Simulation summary

r²SCAN run on BiPdTi (I4/mmm) finished: real part ε1 of the complex permittivity for 633 nm light = 0.18, imaginary part of the dielectric function at 633 nm = 15